We ran r2SCAN+rVV10 on tetragonal Li₂PbSn₂ (space group No. 139) and found that its volume of the conventional unit cell (Z = 2) is 224.4 Å³.
We ran BEEF-vdW on Hg7Ag2 (space group P-31m) (remark: doubtful: it relaxed to a cell whose proportions differ from the given one's by over 8%) and found that its volume of the conventional unit cell is 237.4 Å³ and its number of formula units Z is 1.
We ran MACE-MPA-0+D3(BJ) (machine-learned potential) on Na2NiO3 (space group C2/m) and found that its volume of the conventional unit cell is 244.6 Å³ and its number of atoms in the cell is 24.
When hexagonal YCo₃Sn₂ (space group No. 191) is calculated with r2SCAN meta-GGA, the volume of the conventional unit cell is 105.2 Å³ and the number of formula units Z is 1.
We ran GGA-PBE on cubic Y₃PbC (space group No. 221) and found that its volume of the conventional unit cell is 118.9 Å³ and its number of atoms in the cell is 5.
When monoclinic GaSb₃Se₃Te₃ (space group No. 6) is calculated with DFT-LDA, the volume of the conventional unit cell (10 atoms) is 271.4 Å³.
When cubic TiPtNiAl (space group No. 216) is calculated with GGA-PBEsol, the volume of the conventional unit cell (Z = 4) is 220.0 Å³.
We ran GGA-PBEsol on hexagonal HfPdGa (space group No. 189) and found that its volume of the conventional unit cell is 150.9 Å³, its number of atoms in the cell is 9 and its volume per atom is 16.77 Å³.
We ran r2SCAN+D3(BJ) on orthorhombic carbon dioxide (CO₂) (space group No. 60) (remark: doubtful: two programs disagree under rVV10) and found that its volume of the conventional unit cell is 171.2 Å³ and its number of formula units Z is 4.
When orthorhombic Sn₃HfZr₂O₉ (space group No. 65) is calculated with SevenNet-l3i5 (machine-learned potential), the volume of the conventional unit cell is 439.3 Å³ and the number of atoms in the cell is 30.
When rhombohedral Rb₂BaCr₂O₈ (space group No. 166) is calculated with r2SCAN+rVV10, the volume of the conventional unit cell (hexagonal axes) is 630.2 Å³ and the number of formula units Z is 3.
We ran r2SCAN meta-GGA on tetragonal K₂GaH₅ (space group No. 123) and found that its volume of the conventional unit cell is 122.2 Å³ and its number of formula units Z is 1.